DFT results

We ran the learned potential PET-MAD, at its own relaxed structure and not DFT's on Zr₂GeN₄ (I4̄2d, no. 122) and found that its equilibrium volume predicted by a machine-learned interatomic potential is 12.93 Å³/atom, its MLFF-predicted E_form after MLFF relaxation is -1.173 eV atom⁻¹ and its ΔE_MLIP vs. competing phases (all phases MLIP-relaxed) is 95 meV/atom.